With DFT-r2SCAN, we obtain for orthorhombic indium gold antimonide (InAuSb2) (Cmmm, #65) a unit cell volume (8 atoms) of 209.5 Å³.